Calculated properties

1. LaSbSiO6 [P312]: DFT-HSE06 cell volume V (9 atoms) 113.0 Å³
2. CdZn3O2SeS [No. 1]: SevenNet-0 (machine-learned potential) unit cell volume (Z = 1) 142.3 Å³, volume per atom 17.79 Å³
3. hexagonal MoP: PET-OMAD-S (machine-learned potential) volume of the unit cell (2 atoms) 28.15 Å³
4. w-InN: DFT-PBE unit cell volume 65.18 Å³, number of formula units Z 2
5. SiC [No. 166]: vdW-DF-C09 conventional cell volume (hexagonal axes, 24 atoms) 264.8 Å³, volume per atom 11.03 Å³
6. BiPbSbTe [No. 160]: DFT-r2SCAN unit cell volume (hexagonal axes) 419.6 Å³, number of formula units Z 3, volume per atom 34.97 Å³
7. W [Im-3m]: OFR2 conventional cell volume (2 atoms) 31.55 Å³
8. InScSSe [No. 160]: DFT-r2SCAN cell volume V (hexagonal axes) 293.7 Å³, number of formula units Z 3
9. PbCsI3 [No. 140]: DFT-HSE06 unit cell volume (20 atoms) 995.5 Å³
10. NiAs-type CrSb: PET-OMat-S (machine-learned potential) unit cell volume 82.05 Å³, number of formula units Z 2, volume per atom 20.51 Å³
11. LaLuO3 [P3m1]: DFT-PBE unit cell volume (Z = 1) 74.51 Å³
12. GaInSe2 [No. 23]: PET-MAD-S 1.6 (machine-learned potential) conventional cell volume 417.7 Å³, number of formula units Z 4
13. MnTl2Br4Cl2 [No. 139]: DFT-PBEsol unit-cell volume (Z = 2) 482.9 Å³
14. NbLaS4 [No. 15]: DFT-PBEsol volume of the unit cell 543.1 Å³, number of atoms in the cell 24, volume per atom 22.63 Å³
15. CN [No. 58]: r2SCAN+D3(BJ) unit cell volume (Z = 4) 48.90 Å³
16. SrBa3SeTe3 [No. 38]: DFT-PBEsol unit cell volume 620.8 Å³, number of atoms in the cell 16